Calculated properties

## CdSnO₂ (space group I4mm)
PBEsol+D3(BJ) results
unit cell volume: 139.3 Å³
number of atoms in the cell: 8

## Pd₃Ag₃Sn₂ (space group Pmm2)
rSCAN results
unit cell volume: 137.8 Å³
number of formula units Z: 1
volume per atom: 17.23 Å³

## TiO₂ (space group I4₁/amd)
r²SCAN results
unit cell volume: 292.2 Å³
number of formula units Z: 4

## YMnAl (space group Imma)
r²SCAN results
unit cell volume (Z = 4): 241.9 Å³